Computed values

formula  symmetry  method  result
AgGe2Te3  No. 12  r2SCAN+rVV10  cell volume V 679.0 Å³; number of formula units Z 4; volume per atom 28.29 Å³
CaKMoS3  No. 12  r2SCAN  cell volume V (Z = 4) 652.1 Å³
LiRa2Fe2N3  C2/c  r2SCAN  unit cell volume (32 atoms) 584.0 Å³
As2Mg3NaPZn  No. 25  vdW-DF3-opt1  unit cell volume (Z = 1) 176.3 Å³; volume per atom 22.04 Å³
Ga2Ni4V3  No. 164  r2SCAN  conventional cell volume 108.5 Å³; number of formula units Z 1
AlCrO2Zr6  No. 38  LDA  conventional cell volume (20 atoms) 318.7 Å³; volume per atom 15.93 Å³
Cu3GeSe4  No. 121  r2SCAN  cell volume V 337.1 Å³; number of atoms in the cell 16
Ni6SbSn2  No. 107  r2SCAN+rVV10  conventional cell volume 261.7 Å³; number of formula units Z 2
As3BGaIn4P3  No. 8  PET-MAD-S 1.6 (machine-learned potential)  volume of the conventional unit cell 556.6 Å³; number of atoms in the cell 24
alpha-tin(II) oxide  No. 129  rev-vdW-DF2  unit cell volume (4 atoms) 71.96 Å³
Ba2CaS4Sr  No. 10  PET-MAD-S 1.6+D3(BJ) (machine-learned potential)  volume of the unit cell 229.2 Å³; number of formula units Z 1; volume per atom 28.65 Å³
B6C  R-3m  r2SCAN  unit cell volume (hexagonal axes) 325.1 Å³; number of atoms in the cell 42; volume per atom 7.740 Å³
C15 Cr2Zr  -  SG4  unit cell volume (Z = 8) 351.7 Å³; volume per atom 14.65 Å³
ZB indium monophosphide  -  PBEsol  cell volume V (Z = 4) 203.2 Å³
Ni2O7PV  No. 8  MACE-MPA-0 (machine-learned potential)  unit cell volume 252.7 Å³; number of atoms in the cell 22; volume per atom 11.49 Å³
Cl6K2Sb  No. 2  r2SCAN  cell volume (18 atoms) 532.6 Å³